First-principles data

Li3ClI2 (space group Imm2), -1.5% biaxial strain in the (001) plane | HSE | calculated bandgap: 5.12 eV